Computed values

At the r2SCAN level, tetragonal LaFeNiSi$_{2}$ (I$\bar{4}$m2) shows a nearest-neighbour bond length d(Fe–Si) of 2.34 angstrom, a nearest-neighbour bond length d(Ni–Si) of 2.34 angstrom and a nearest-neighbour bond length d(La–Si) of 3.20 angstrom.
According to r2SCAN, tetragonal TiTaAu (P4/nmm) has a DOS at the Fermi level of 0.85 per eV per atom.
According to r2SCAN+rVV10, monoclinic Ca$_{2}$LaInSe$_{4}$ (P2/m) has an average self-force constant of Ca of 69 N/m, an average self-force constant of La of 100 N/m, an average self-force constant of In of 41 N/m and an average self-force constant of Se of 67 N/m.
According to r2SCAN, triclinic Fe$_{13}$Pb$_{2}$ (P$\bar{1}$) has a rigidity modulus of 54 GPa and an E of 142 GPa.
According to r2SCAN+rVV10, Os(10$\bar{1}$0)/1L SnS$_{2}$ (remark: the sheet didn't stay whole) has a work per unit area to rigidly separate the interface of 6.873 J m-2, an interface distance d of 1.53 angstrom, a contact work function of 5.204 eV and a ΔE$_{vac}$ on adding the sheet of 0.639 eV.
According to r2SCAN, NiAs-type CrSe has a zz component of the Cr electric-field-gradient tensor in its principal axis system of -0.33 ×10²¹ V/m², an asymmetry parameter η of the Cr EFG tensor of 0.00, a Cr NQCC (absolute value) of 1.20 MHz, a highest pure quadrupole resonance frequency of chromium of 0.602 MHz, a zz component of the Se electric-field-gradient tensor in its principal axis system of -0.48 ×10²¹ V/m² and an asymmetry parameter η of the Se EFG tensor of 0.00.
At the r2SCAN level, tetragonal CaMg$_{2}$MnSe$_{4}$ (I4/mmm) shows an electron effective mass m* of 0.31 m0.
According to r2SCAN, PtPdAl2 (Fm-3m) has an E$_{f}$ of -0.99 eV/atom.